First-principles data

Pb8Se3S3 [C2/m] by DFT-PBEsol → volume of the conventional unit cell (28 atoms) 769.6 Å³, volume per atom 27.49 Å³
Ni by DFT-PBE → unit cell volume (4 atoms) 43.61 Å³
tetragonal PtLi$_2$H$_2$ [I4/mmm, no. 139] by r²SCAN+D4 → cell volume (Z = 2) 96.70 Å³
tetragonal GaPd$_2$Sc [P4/mmm, no. 123] by hybrid DFT (HSE06) → volume of the unit cell (4 atoms) 65.06 Å³
rock-salt CsH [Fm-3m, no. 225] by DFT (r2SCAN) → cell volume V (8 atoms) 257.9 Å³
SnBi2Sb2 [P-3m1] by DFT (r2SCAN) → unit cell volume (15 atoms) 485.9 Å³, volume per atom 32.39 Å³
rhombohedral Cu$_3$Ag$_2$Ge [R-3m, no. 166] by PET-OMat-S (machine-learned potential) → unit cell volume (hexagonal axes, Z = 3) 262.3 Å³
hexagonal Sn$_3$Y$_5$ [P6$_3$/mcm, no. 193] by MACE-MPA-0 (a learned potential that was trained on PBE), at its own relaxed structure and not DFT's → unit cell volume (16 atoms) 458.4 Å³
monoclinic Cd$_2$Hg$_3$SeTe$_4$ [Cm, no. 8] by DFT-PBEsol → unit cell volume 678.0 Å³, number of atoms in the cell 20
tetragonal HgRuZr$_2$ [P4/mmm, no. 123] by DFT (r2SCAN) → unit cell volume (4 atoms) 77.91 Å³, volume per atom 19.48 Å³
rhombohedral Zn$_3$Cd$_2$SeTe$_4$ [R3m, no. 160] by MACE-MPA-0 (machine-learned potential) → unit-cell volume (hexagonal axes) 936.0 Å³, number of atoms in the cell 30, volume per atom 31.20 Å³
MnS [Fm-3m] by PET-OMat-S (machine-learned potential) (remark: not the ground state) → volume of the conventional unit cell 123.0 Å³, number of atoms in the cell 8